Simulation summary

Y3ScO [Pm-3m]
functional: r2SCAN meta-GGA
ρ_calc: 4.64 g cm⁻³
energy above the lowest-energy combination of other phases: 97 meV/atom
cohesive energy (E_coh): 5.04 eV atom⁻¹
Fermi-level density of states: 0.87 per eV per atom

Ba6Sb3O2 [I4/mmm, tetragonal]
functional: r2SCAN meta-GGA
ρ_calc: 5.12 g cm⁻³
energy above the lowest-energy combination of other phases: 46 meV/atom
cohesive energy (E_coh): 4.13 eV atom⁻¹
Fermi-level density of states: 0.58 per eV per atom

melt-quenched amorphous Hf–La–Ti–O (15.3 at.% Hf, 13.9 at.% La, 6.4 at.% Ti and 64.3 at.% O)
functional: r²SCAN+rVV10
remark: a learned potential made the glass
volumetric mass density: 7.215 g cm⁻³
modulus of elasticity in tension: 107 GPa
cation coordination number (mean): 6.47
mean bond length: 2.253 angstrom
formation energy E_f: -3.71 eV atom⁻¹

Fe4SiCl12F4 [F-43m, cubic]
functional: r²SCAN+U+rVV10
ρ_calc: 2.54 g cm⁻³
energy above the lowest-energy combination of other phases: 93 meV/atom

KCuPO4·H2O [P21/c]
functional: r²SCAN+U
ρ_calc: 3.00 g cm⁻³
energy above the lowest-energy combination of other phases: -3 meV/atom

BeNi2B3 [P63/mmc, hexagonal]
functional: r2SCAN meta-GGA
ρ_calc: 5.91 g cm⁻³
cohesive energy (E_coh): 5.24 eV atom⁻¹
Fermi-level density of states: 0.29 per eV per atom

CoY16Si31 [Fmm2, orthorhombic]
functional: r2SCAN meta-GGA
ρ_calc: 4.27 g cm⁻³
energy above the lowest-energy combination of other phases: 81 meV/atom
cohesive energy (E_coh): 5.07 eV atom⁻¹
Fermi-level density of states: 0.45 per eV per atom

CoBe4 [I4/m]
functional: r2SCAN meta-GGA
ρ_calc: 3.88 g cm⁻³
energy above the lowest-energy combination of other phases: 27 meV/atom
cohesive energy (E_coh): 4.14 eV atom⁻¹
Fermi-level density of states: 0.23 per eV per atom

Ni3CoPt4 [C2/m]
functional: GGA-PBEsol
ρ_calc: 16.39 g cm⁻³
avg. NN distance rNN: 2.597 angstrom
a-axis lattice constant: 8.132 angstrom
b lattice parameter: 3.779 angstrom
unit-cell edge length c: 7.566 angstrom
β angle of the conventional unit cell: 117.7 degrees

Hf4PbC3Bi [P2/m, monoclinic]
functional: r2SCAN meta-GGA
ρ_calc: 11.89 g cm⁻³
energy above the lowest-energy combination of other phases: 10 meV/atom
cohesive energy (E_coh): 6.76 eV atom⁻¹
Fermi-level density of states: 0.16 per eV per atom

melt-quenched amorphous GeSbTeSe (atomic ratio Ge:Sb:Te:Se = 39:28:13:20)
functional: r²SCAN+rVV10
remark: a learned potential made the glass
density d: 5.39 g cm⁻³

monoclinic BiSrO3
functional: r2SCAN meta-GGA
ρ_calc: 7.38 g cm⁻³
energy above the lowest-energy combination of other phases: -4 meV/atom
cohesive energy (E_coh): 4.49 eV atom⁻¹

AgTbSe2 [I41md, tetragonal]
functional: r2SCAN meta-GGA
ρ_calc: 7.09 g cm⁻³
experimental value: AgTbSe2 (tetragonal, AgYbS2 type, I41md): density 7.17 g/cm³ (X-ray)

Nb6AgPd3 [Amm2]
functional: r2SCAN meta-GGA
ρ_calc: 9.619 g cm⁻³
avg. NN distance rNN: 2.769 angstrom
a-axis lattice constant: 4.683 angstrom
b lattice parameter: 4.686 angstrom
unit-cell edge length c: 15.49 angstrom
avg. NN distance at the Pd site (14 neighbors): 2.983 angstrom

TaMoCo6 [P-6m2]
functional: r2SCAN meta-GGA
ρ_calc: 11.47 g cm⁻³
avg. NN distance rNN: 2.459 angstrom
a-axis lattice constant: 5.085 angstrom
unit-cell edge length c: 4.077 angstrom
avg. NN distance at the Ta site (12 neighbors): 2.552 angstrom

TaBaO3 [Pm-3m, cubic]
functional: r2SCAN meta-GGA
ρ_calc: 8.88 g cm⁻³
energy above the lowest-energy combination of other phases: 40 meV/atom
cohesive energy (E_coh): 6.85 eV atom⁻¹
Fermi-level density of states: 0.23 per eV per atom

Co3FeSc2 [P63/mmc, hexagonal]
functional: r2SCAN meta-GGA
ρ_calc: 6.37 g cm⁻³

melt-quenched amorphous In15.3Sn13.4Ga8.6O62.7
functional: r²SCAN+rVV10
remark: a learned potential made the glass
density d: 6.43 g cm⁻³

Tc3Y2Si4 [P21/c, monoclinic]
functional: r2SCAN meta-GGA
ρ_calc: 6.69 g cm⁻³
energy above the lowest-energy combination of other phases: -27 meV/atom
cohesive energy (E_coh): 5.83 eV atom⁻¹
Fermi-level density of states: 0.45 per eV per atom

Mg3Sc [P63/mmc]
functional: r2SCAN meta-GGA
ρ_calc: 2.144 g cm⁻³
avg. NN distance rNN: 3.152 angstrom
a-axis lattice constant: 6.431 angstrom
unit-cell edge length c: 5.097 angstrom
avg. NN distance at the Sc site (12 neighbors): 3.185 angstrom

HfMgBi2O8 [Imm2, orthorhombic]
functional: r²SCAN+rVV10
ρ_calc: 8.18 g cm⁻³
energy above the lowest-energy combination of other phases: 63 meV/atom
cohesive energy (E_coh): 5.04 eV atom⁻¹

melt-quenched amorphous Ge–Ga–O (20.1 at.% Ge, 15.8 at.% Ga and 64 at.% O)
functional: r²SCAN+rVV10
remark: a learned potential made the glass
volumetric mass density: 4.514 g cm⁻³
modulus of elasticity in tension: 75.976 GPa
cation coordination number (mean): 4.413
mean bond length: 1.829 angstrom
formation energy E_f: -1.806 eV atom⁻¹

melt-quenched amorphous GaGeAsSe (atomic ratio Ga:Ge:As:Se = 12:11:28:49)
functional: r²SCAN+rVV10
remark: a learned potential made the glass
density d: 4.65 g cm⁻³

amorphous Si86Al14 oxynitride with 59% N
functional: r²SCAN+rVV10
remark: a learned potential made the glass
volumetric mass density: 2.877 g cm⁻³
modulus of elasticity in tension: 184.939 GPa
cation coordination number (mean): 4.024
mean bond length: 1.726 angstrom
formation energy E_f: -1.780 eV atom⁻¹